crystal; symmetry; case; functional; result
Sr3SiO (010) surface; Pnma; terminated by half a layer of Sr, with SrSi beneath, from the bulk band edges; DFT-HSE06; surface ionization potential (IP) 2.25 eV
PBr7 (111) surface; Pnma; Br-terminated, with Br and 2 Br beneath, from the bulk band edges; r²SCAN+rVV10; surface ionization potential (IP) 6.36 eV
BaCaAsF; -; slab model of the (101) surface, roughly 8 angstroms thick, using the ordered phase's crystallographic axes, outermost calcium atoms replaced by zinc; DFT-PBEsol; ionization potential (IP) 4.13 eV
CuZn2(AsO4)2; P-1; (001) surface, ending in O over O and Zn, from the bulk band edges; DFT-r2SCAN; surface ionization potential (IP) 7.75 eV
AgGaTeS; I212121; (101) surface, ending in Ag over S, from the bulk band edges; DFT-HSE06; surface ionization potential (IP) 5.77 eV
HfSe3; Cmcm; (010) surface, ending in 2 Se over Hf, from the bulk band edges; DFT-HSE06; surface ionization potential (IP) 5.67 eV
Rb2Gd4Cu4S9 (100) surface; C2/m; terminated by half a layer of S, with Rb beneath, from the bulk band edges; DFT-r2SCAN; surface ionization potential (IP) 4.03 eV
Ca3Hf2O7; Cmc21; (100) surface; DFT-r2SCAN; surface ionization potential (IP) 4.88 eV
Li2Pd(OH)6 (0001) surface; P-3; -; r²SCAN+rVV10; surface ionization potential (IP) 5.29 eV
Sr2MoO4 (001) surface; Pbca; terminated by half a layer of O, with O, Sr2Mo, O, 2 O and O beneath, from the bulk band edges; DFT-HSE06; surface ionization potential (IP) 3.75 eV
La2SnS5; Pbam; (010) surface, ending in S over La, from the bulk band edges; DFT-r2SCAN; surface ionization potential (IP) 4.32 eV
Ag2In2TeS3 (001) surface; C2; Ag-terminated, with Te beneath, from the bulk band edges; r²SCAN+rVV10; surface ionization potential (IP) 5.47 eV
Tl2AlF5 (110) surface; Cmcm; terminated by half a layer of Tl, with 2 F beneath, from the bulk band edges; DFT-r2SCAN; surface ionization potential (IP) 6.37 eV
chalcopyrite ZnGeSb2 (101) surface; I-42d; terminated by half a layer of Sb, with Zn, Sb and Ge beneath, from the bulk band edges; r²SCAN+rVV10; surface ionization potential (IP) 4.25 eV
Hf2(CN2)N2 (0001) surface; P-3m1; N-terminated, with Hf beneath, from the bulk band edges; DFT-r2SCAN; surface ionization potential (IP) 6.63 eV
Ag2BeSnS4 (103) surface; I-42m; Ag-terminated, with S beneath, from the bulk band edges; DFT-r2SCAN; surface ionization potential (IP) 5.59 eV
K4(H6TeO6)(P4O12)·2H2O (11-1) surface; C2/c; terminated by HO (out of KHO), with half a layer of H, O, H (out of HOP), HO (out of HO3), O (out of KH2O), TeO (out of TeO2), KH2 (out of KH2O), HO3, OP (out of HOP) and O beneath, from the bulk band edges; DFT-r2SCAN; surface ionization potential (IP) 7.17 eV
tetragonal Y2Ge2O7 (100) surface; -; terminated by O (out of YGeO2), with half a layer of O, half a layer of O, YGeO (out of YGeO2) and Y beneath, from the bulk band edges; DFT-HSE06; surface ionization potential (IP) 8.75 eV
SrHgGeSe4 (100) surface; Ama2; terminated by half a layer of Sr, with Se beneath, from the bulk band edges; DFT-HSE06; surface ionization potential (IP) 4.88 eV
HgGa4As4Se (11-20) surface; R3m; HgGa4As4Se-terminated, with HgGa4As4Se beneath, from the bulk band edges; r²SCAN+rVV10; surface ionization potential (IP) 5.15 eV
ZnSe2O5 (001) surface; Pbcn; Se-terminated, with O beneath, from the bulk band edges; DFT-r2SCAN; surface ionization potential (IP) 6.09 eV
NaCd2InS4; I-42m; (102) surface; DFT-r2SCAN; surface ionization potential (IP) 5.83 eV
3R-AgGaO2 (11-20) surface; -; AgGaO2-terminated, with AgGaO2 beneath, from the bulk band edges; DFT-HSE06; surface ionization potential (IP) 5.98 eV
BeGeN2 (120) surface; Pna2_1; -; DFT-r2SCAN; surface ionization potential (IP) 5.49 eV